Calculated properties

## ordered Mg<sub>0.5</sub>Hg<sub>0.5</sub>SnP<sub>2</sub> in I-4, Li-for-Mg substitution, defect formation energy minimized over growth conditions
r²SCAN+rVV10 with HSE06 band edges results
defect formation energy E^f for a mid-gap Fermi level: 0.51 eV